orthorhombic NBrCl2 (Pmm2) | r2SCAN+D4 | cell volume (8 atoms): 275.4 Å³
VW3Cr2B4 (Amm2) | DFT-r2SCAN | cell volume: 205.4 Å³ | number of atoms in the cell: 20